{"compound": "Ra4AsP3H4", "space_group": "R3m", "method": "DFT-HSE06", "remark": "doubtful: it includes the strain energy of another functional's geometry", "ΔH_mix relative to RaAsH (R3m) and RaPH (R3m) [meV/atom]": 2.042}